PBEsol+DMFT gives In1 Nb1 S2 (#187) an electronic heat capacity coefficient γ of 3.532 mJ/(mol K²). PBEsol+DMFT predicts that Fe2 Ni1 Se4 (#12) (-2.25% biaxial strain in the (001) plane) has an electronic heat capacity coefficient γ of 96.46 mJ/(mol K²). PBEsol+DMFT gives Mg1 Mn2 N1 P1 (#63) an electronic heat capacity coefficient γ of 17.125 mJ/(mol K²). PBEsol+DMFT gives Au6 Bi1 Ni1 (#123) an electronic heat capacity coefficient γ of 9.648 mJ/(mol K²). PBEsol+DMFT predicts that the (010) surface of Ni4 Pt3 (#71) (3.6 Å film) has an electronic heat capacity coefficient γ of 152.11 mJ/(mol K²). PBEsol+DMFT predicts that C2 N2 V3 Zr1 (#187) has an electronic heat capacity coefficient γ of 32.048 mJ/(mol K²). PBEsol+DMFT gives Nb1 Pt3 (#139) an electronic heat capacity coefficient γ of 5.360 mJ/(mol K²). PBEsol+DMFT predicts that Co1 Cu1 Ti1 (#107) (at 7.5 GPa) has an electronic heat capacity coefficient γ of 11.031 mJ/(mol K²). PBEsol+DMFT predicts that Ni2 Sc1 (#227) has an electronic heat capacity coefficient γ of 5.001 mJ/(mol K²). PBEsol+DMFT predicts that Ni3Al5 (Cmmm) has an electronic heat capacity coefficient γ of 5.952 mJ/(mol K²). PBEsol+DMFT gives TaCo2B2 (Fmmm) an electronic heat capacity coefficient γ of 7.510 mJ/(mol K²). PBEsol+DMFT gives Ni1 Ru2 Y3 (#123) (-1% biaxial strain in the (110) plane) an electronic heat capacity coefficient γ of 5.820 mJ/(mol K²). PBEsol+DMFT gives NiAg2Cu4 (Cm) an electronic heat capacity coefficient γ of 8.575 mJ/(mol K²). PBEsol+DMFT gives Rh1 W1 (#123) an electronic heat capacity coefficient γ of 2.348 mJ/(mol K²). PBEsol+DMFT gives Ca1 Fe2 Si2 (#69) an electronic heat capacity coefficient γ of 45.115 mJ/(mol K²). PBEsol+DMFT predicts that TiZrVTe6 (Cm) (+1.6% biaxial strain in the (001) plane) has an electronic heat capacity coefficient γ of 56.880 mJ/(mol K²). PBEsol+DMFT gives the (110) surface of Ni1 Sc1 Sn1 (#216) (6.5 Å film) an electronic heat capacity coefficient γ of 8.079 mJ/(mol K²). PBEsol+DMFT predicts that Al6 Ga2 Ru1 (#189) has an electronic heat capacity coefficient γ of 5.931 mJ/(mol K²). PBEsol+DMFT predicts that Co2Ag2Ir3 (Cm) (+1.6% biaxial strain in the (001) plane) has an electronic heat capacity coefficient γ of 64.309 mJ/(mol K²). PBEsol+DMFT gives S2 Se4 Sn2 V1 (#12) an electronic heat capacity coefficient γ of 37.449 mJ/(mol K²). In the lab, unstrained FeB (Pnma) shows a Sommerfeld coefficient of 10.33 mJ/(mol K²). PBEsol+DMFT predicts that iron monoboride (FeB) (#187) (+0.75% uniaxial strain along [1-100]) has an electronic heat capacity coefficient γ of 2.698 mJ/(mol K²). Measurements on VC0.5 (alloy, orthorhombic, Pbcn) find a Sommerfeld coefficient of 2.27 mJ/(mol K²). PBEsol+DMFT predicts that V2C (P-31m) has an electronic heat capacity coefficient γ of 3.723 mJ/(mol K²). Experiment gives NbSe2 (P63/mmc) a Sommerfeld coefficient of 20.49 mJ/(mol K²). PBEsol+DMFT gives 4Ha-niobium diselenide (NbSe2) an electronic heat capacity coefficient γ of 7.884 mJ/(mol K²). PBEsol+DMFT gives Ir1 Nb2 Ta2 (#69) an electronic heat capacity coefficient γ of 7.780 mJ/(mol K²). PBEsol+DMFT predicts that Cr2 Se8 Zr1 (#164) has an electronic heat capacity coefficient γ of 5.27 mJ/(mol K²). PBEsol+DMFT gives the (10-10) surface of La2Rh3Ge (P63/mmc) (9.7 Å film) an electronic heat capacity coefficient γ of 11.466 mJ/(mol K²). PBEsol+DMFT predicts that Co7Ag (Fm-3m) has an electronic heat capacity coefficient γ of 243.84 mJ/(mol K²). PBEsol+DMFT predicts that Al3 Co1 Ru2 (#123) has an electronic heat capacity coefficient γ of 11.454 mJ/(mol K²). PBEsol+DMFT predicts that Ag1 Co1 La1 Si2 (#22) has an electronic heat capacity coefficient γ of 22.400 mJ/(mol K²). PBEsol+DMFT gives Ag2 In1 Ti1 (#216) (on the lattice of ZrAg2In) an electronic heat capacity coefficient γ of 11.216 mJ/(mol K²). PBEsol+DMFT predicts that Ag3 Al1 Co2 Cu2 (#99) has an electronic heat capacity coefficient γ of 87.76 mJ/(mol K²). PBEsol+DMFT predicts that the (110) surface of Co5 Si1 (#123) (3.6 Å film) has an electronic heat capacity coefficient γ of 195.48 mJ/(mol K²).